Within GGA-PBEsol, triclinic Zn$_{3}$MgCd$_{2}$O$_{6}$ in P1 is found to have a lowest ω$_{opt}$(Γ) (< 0 if imaginary) of 65.23 cm-1.
Within GGA-PBEsol, hexagonal SnNiLa in P6$_{3}$/mmc is found to have a lowest ω$_{opt}$(Γ) (< 0 if imaginary) of 53.07 cm-1.
orthorhombic Al$_{3}$GaSb$_{3}$As in Pmm2 (under biaxial strain of +1.5% in the (100) plane) was studied in GGA-PBEsol, where its lowest ω$_{opt}$(Γ) (< 0 if imaginary) equals 58.41 cm-1.
Ba2BiNbO6 in R-3 (+2% biaxial strain in the (0001) plane) was studied in r²SCAN (remark: doubtful: two programs disagree under PBEsol), where its lowest ω$_{opt}$(Γ) (< 0 if imaginary) equals -92.02 cm-1.
tetragonal TaCa$_{2}$O$_{4}$ in I4/mmm (at a pressure of 2 GPa) was studied in r²SCAN, where its lowest ω$_{opt}$(Γ) (< 0 if imaginary) equals -25.66 cm-1.
Within r²SCAN, monoclinic Al$_{4}$BAs$_{3}$Sb$_{2}$ in Cm (same cell size and shape as Ga$_{4}$BAs$_{3}$Sb$_{2}$) is found to have a lowest ω$_{opt}$(Γ) (< 0 if imaginary) of 71.99 cm-1.
cubic InCu$_{4}$Mn in F$\bar{4}$3m (+3% [110] uniaxial strain) was studied in r²SCAN, where its lowest ω$_{opt}$(Γ) (< 0 if imaginary) equals 81.68 cm-1.
Within GGA-PBEsol, trigonal ScYCs$_{2}$O$_{4}$ in P$\bar{3}$m1 is found to have a lowest ω$_{opt}$(Γ) (< 0 if imaginary) of 48.91 cm-1, an average high-frequency dielectric constant of 4.456, a long-wavelength index of refraction (isotropic average) of 2.111 and an optical anisotropy Δn (n$_{e}$ − n$_{o}$) of -0.068.
Within PET-OMat-S (machine-learned potential), monoclinic Ti$_{3}$TaCN in Cm is found to have a lowest ω$_{opt}$(Γ) (< 0 if imaginary) of 157.1 cm-1.
Within MACE-MPA-0 (machine-learned potential), Ba2YTaO6 in C2/m is found to have a lowest ω$_{opt}$(Γ) (< 0 if imaginary) of 22.37 cm-1.
β-Lu$_{2}$Si$_{2}$O$_{7}$ (at a pressure of 8 GPa) was studied in GGA-PBEsol, where its lowest ω$_{opt}$(Γ) (< 0 if imaginary) equals 86.82 cm-1, its average high-frequency dielectric constant equals 3.364 and its long-wavelength index of refraction (isotropic average) equals 1.834. Experiment gives Lu2Si2O7 (C2/m) a refractive index of 1.74 (Ce-doped).
Within HISS, CsBiIn2Br6 in R3 is found to have a lowest ω$_{opt}$(Γ) (< 0 if imaginary) of 26.66 cm-1.
cubic PdCaF$_{6}$ in Fm$\bar{3}$m was studied in r²SCAN, where its lowest ω$_{opt}$(Γ) (< 0 if imaginary) equals -51.39 cm-1, its average high-frequency dielectric constant equals 2.250, its long-wavelength index of refraction (isotropic average) equals 1.500 and its optical anisotropy Δn (n$_{e}$ − n$_{o}$) equals 0.000.
monoclinic HgCa$_{2}$O$_{2}$Cl$_{2}$ in C2/m was studied in MACE-MPA-0+D3(BJ) (machine-learned potential), where its lowest ω$_{opt}$(Γ) (< 0 if imaginary) equals 88.97 cm-1.
tetragonal ZnVNb$_{2}$ in P4/mmm was studied in r²SCAN, where its lowest ω$_{opt}$(Γ) (< 0 if imaginary) equals 129.2 cm-1.
Within GGA-PBEsol, tetragonal TaTe$_{4}$ in P4/mcc (+1.6% [001] uniaxial strain) is found to have a lowest ω$_{opt}$(Γ) (< 0 if imaginary) of 28.24 cm-1.
TiPtNiZn in I-4m2 (-2.25% uniaxial strain along [100], other dimensions held) was studied in SevenNet-0 (machine-learned potential), where its lowest ω$_{opt}$(Γ) (< 0 if imaginary) equals 85.69 cm-1.
Within PET-OMat-S+D3(BJ) (machine-learned potential), orthorhombic GeTe$_{2}$ in Fdd2 (under biaxial strain of -1.5% in the (001) plane) is found to have a lowest ω$_{opt}$(Γ) (< 0 if imaginary) of 15.72 cm-1.
Within PET-OMat-S (machine-learned potential), trigonal NbSiC$_{2}$ in P3m1 is found to have a lowest ω$_{opt}$(Γ) (< 0 if imaginary) of 22.94 cm-1.
Within MACE-MPA-0 (machine-learned potential), rhombohedral Al$_{5}$In$_{2}$As$_{4}$Sb$_{3}$ in R3m is found to have a lowest ω$_{opt}$(Γ) (< 0 if imaginary) of 24.22 cm-1.
Within PET-OMat-S (machine-learned potential), LiHgSBr in P3m1 is found to have a lowest ω$_{opt}$(Γ) (< 0 if imaginary) of 37.06 cm-1.
hexagonal CuLaTe in P$\bar{6}$m2 was studied in r²SCAN, where its lowest ω$_{opt}$(Γ) (< 0 if imaginary) equals -67.41 cm-1.
Within GGA-PBEsol, BeZnGe2As4 in I-4 (+1% uniaxial strain along [110]) is found to have a lowest ω$_{opt}$(Γ) (< 0 if imaginary) of 81.12 cm-1.
Within PET-OMAD-S (machine-learned potential), rhombohedral GaVS$_{2}$ in R$\bar{3}$m is found to have a lowest ω$_{opt}$(Γ) (< 0 if imaginary) of -38.81 cm-1.